cubic Pd$_{3}$TlH (Pm$\bar{3}$m); r2SCAN; average Bader charge of Pd -0.11 e; average Bader charge of Tl 0.44 e; average Bader charge of H -0.12 e
Na2Ag2UTe4 (C2/m); r2SCAN+rVV10; average Bader charge of Na 0.86 e; average Bader charge of Ag 0.05 e; average Bader charge of U 1.74 e; average Bader charge of Te -0.89 e
orthorhombic La$_{2}$AgBiS$_{5}$ (Pnma); r2SCAN; average Bader charge of Ag 0.37 e; average Bader charge of La 1.94 e; average Bader charge of Bi 1.37 e; average Bader charge of S -1.12 e